First-principles data

Task: estimate the r2SCAN+rVV10 result for CsLiMn2Sb2 (P4mm).
Answer: volume of the unit cell (6 atoms) 179.5 Å³

Task: estimate the r2SCAN result for DyNiAl (P-62m).
Answer: unit cell volume (Z = 3) 160.2 Å³ and volume per atom 17.80 Å³

Task: estimate the r2SCAN+U+rVV10 result for Cr2Ta2O11 (R-3m).
Answer: unit cell volume (hexagonal axes) 733.0 Å³, number of atoms in the cell 45 and volume per atom 16.29 Å³

Q: What does r2SCAN+D3(BJ) give for Hf3Se5S (P31m)?
A: The conventional cell volume is 221.9 Å³ and the number of atoms in the cell is 9.

Task: estimate the PET-OMat-S (machine-learned potential) result for corundum-type Ti2O3 (R-3c).
Answer: cell volume V (hexagonal axes, Z = 6) 317.6 Å³

Q: What does r2SCAN+rVV10 give for CsAgI2 (Cmcm)?
A: The volume of the conventional unit cell (Z = 4) is 637.0 Å³ and the volume per atom is 39.81 Å³.

Q: What does r2SCAN+rVV10 give for tin(II) bromide iodide (Pnma)?
A: The volume of the conventional unit cell is 410.0 Å³, the number of atoms in the cell is 12 and the volume per atom is 34.17 Å³.

Q: What does PBEsol give for CaAuIn3 (I4mm)?
A: The conventional cell volume is 247.0 Å³ and the number of atoms in the cell is 10.

Q: What does r2SCAN give for CaAg2Ga (Pnma)?
A: The unit cell volume is 331.7 Å³ and the number of atoms in the cell is 16.

Task: estimate the SevenNet-l3i5 (machine-learned potential) result for AgAuCu2In8 (I4/mmm).
Answer: unit cell volume 566.5 Å³ and number of atoms in the cell 24

Q: What does r2SCAN give for monazite neodymium orthovanadate?
A: The unit-cell volume (24 atoms) is 320.6 Å³.

Q: What does WC give for SbAl3P4 (P3m1)?
A: The cell volume (8 atoms) is 180.8 Å³.

Task: estimate the PBEsol result for Cs4ZnAs2 (R-3m).
Answer: cell volume (hexagonal axes, 21 atoms) 917.0 Å³ and volume per atom 43.67 Å³

Q: What does r2SCAN+U give for PdCrSbO6 (P4_2nm)?
A: The conventional cell volume (Z = 2) is 193.1 Å³.

Task: estimate the PET-MAD-S 1.6 (machine-learned potential) result for AgIn (Pm-3m).
Answer: conventional cell volume (Z = 1) 41.20 Å³

Task: estimate the r2SCAN+rVV10 result for Zr3Ni2CuSn3 (Imm2).
Answer: volume of the unit cell 344.2 Å³ and number of formula units Z 2

Task: estimate the PET-MAD-S 1.6 (machine-learned potential) result for MgBeZn2S4 (R3m).
Answer: unit-cell volume (hexagonal axes, Z = 3) 456.5 Å³

Q: What does PBE give for ScTa3Os2Pt2 (P4/mmm)?
A: The unit cell volume (8 atoms) is 134.3 Å³.

Q: What does r2SCAN give for Zr6Rh2N (P2_1/c)?
A: The cell volume (Z = 2) is 346.0 Å³.

Task: estimate the GFN1-xTB (tight binding) result for rutile TiO2 (P42/mnm).
Answer: unit cell volume 55.57 Å³, number of atoms in the cell 6 and volume per atom 9.262 Å³

Q: What does PBEsol give for Sc2GaN3 (P-3m1)?
A: The cell volume V is 126.7 Å³ and the number of formula units Z is 2.

Task: estimate the r2SCAN result for MgMnRhPt (F-43m).
Answer: volume of the conventional unit cell 234.9 Å³ and number of atoms in the cell 16

Q: What does optB88-vdW give for cubic antimony sesquioxide?
A: The unit-cell volume (Z = 16) is 1411 Å³.

Q: What does r2SCAN give for RuIn3 (P4_2/mnm)?
A: The unit-cell volume is 361.1 Å³, the number of atoms in the cell is 16 and the volume per atom is 22.57 Å³.